Calculated properties

Pb2Sc4HfO12 [P1]
functional: r²SCAN, harmonic
upper-to-lower edge frequency ratio of the lowest phonon band gap (r2SCAN, 1 if no gap): 1
r2SCAN ZPE: 63.8 meV/atom
DFT (r2SCAN) vibrational entropy at T = 298 K: 374 J/(mol K)

NbNi2Ir [Cmcm]
functional: r²SCAN, harmonic
upper-to-lower edge frequency ratio of the lowest phonon band gap (r2SCAN, 1 if no gap): 1
r2SCAN ZPE: 33.6 meV/atom
DFT (r2SCAN) vibrational entropy at T = 298 K: 121.6 J/(mol K)

ThTc2Si2 [I4/mmm]
functional: r²SCAN, harmonic
upper-to-lower edge frequency ratio of the lowest phonon band gap (r2SCAN, 1 if no gap): 1.39
r2SCAN ZPE: 40.1 meV/atom
DFT (r2SCAN) vibrational entropy at T = 298 K: 153.0 J/(mol K)

HfC [P6_3/mmc]
functional: r²SCAN, harmonic
upper-to-lower edge frequency ratio of the lowest phonon band gap (r2SCAN, 1 if no gap): 1.44
r2SCAN ZPE: 66.5 meV/atom
DFT (r2SCAN) vibrational entropy at T = 298 K: 40.0 J/(mol K)
measured: HfC (cubic, Fm-3m): standard entropy 39.5 J/(mol K) (298 K)

CuCd2InS4 [I-42m]
functional: r²SCAN+rVV10, harmonic
upper-to-lower edge frequency ratio of the lowest phonon band gap (r2SCAN, 1 if no gap): 1.56
r2SCAN ZPE: 34.2 meV/atom
DFT (r2SCAN) vibrational entropy at T = 298 K: 277.6 J/(mol K)

DyPtGa2 [Cmcm]
functional: r²SCAN, harmonic
upper-to-lower edge frequency ratio of the lowest phonon band gap (r2SCAN, 1 if no gap): 1.11
r2SCAN ZPE: 24.3 meV/atom
DFT (r2SCAN) vibrational entropy at T = 298 K: 156.4 J/(mol K)

Cs2AgAu [Fm-3m], element: Ag
functional: r²SCAN+rVV10, harmonic
upper-to-lower edge frequency ratio of the lowest phonon band gap (r2SCAN, 1 if no gap): 1
r2SCAN ZPE: 8.8 meV/atom
DFT (r2SCAN) vibrational entropy at T = 298 K: 256.4 J/(mol K)
centroid of the Ag-projected phonon DOS calculated with r2SCAN: 47 1/cm
average force constant of the Ag atoms from the r2SCAN meta-GGA: 16 N/m
RMS displacement of Ag along one axis at 0 K (r2SCAN): 0.0638 angstrom

cotunnite-type CaH2 [Pnma]
functional: r²SCAN, harmonic
upper-to-lower edge frequency ratio of the lowest phonon band gap (r2SCAN, 1 if no gap): 2.16
r2SCAN ZPE: 120.4 meV/atom
DFT (r2SCAN) vibrational entropy at T = 298 K: 35.4 J/(mol K)
measured: standard entropy 42 J/(mol K) (298.15 K)